Ge2N2O (Cmc21)
functional: PBEsol
cell volume V (Z = 4): 279.4 Å³